Calculated properties

## Ca2Li3Ga [Cm]
PET-OMat-S (machine-learned potential) results
average volume per atom: 24.9 Å³ per atom